When SrPd3O6 (Cmmm, No. 65) is calculated with r2SCAN, the rms vibrational amplitude of O in the a direction at 298 K is 0.067 Å, the √⟨u_b²⟩ of O at 298 K is 0.069 Å and the rms vibrational amplitude of oxygen in the c direction at 298 K is 0.080 Å.